Computed values

Within HSE06, C on O's site next to Mg on Hf's site in monoclinic HfO2 (space group P21/c) is found to have a metastable (3-/2-) triple acceptor level above the valence band of 3.93 eV, a metastable (3-/2-) triple acceptor level below the conduction band of 1.76 eV, a metastable (4-/3-) transition level above the valence band of 3.88 eV and a metastable (4-/3-) transition level below the conduction band of 1.81 eV.
N at the O position (NO) in hexagonal lanthanum oxide was studied in PBE0, where its metastable (0/1+) donor level above the valence band equals 2.13 eV.
A Cu–vacancy defect pair (CuGa–VAs) in gallium arsenide was studied in HSE06 (remark: the host may rearrange around Cu_Ga–v_As(-3)), where its metastable (3-/2-) triple acceptor level above the valence band equals 1.29 eV and its metastable (3-/2-) triple acceptor level below the conduction band equals 0.06 eV.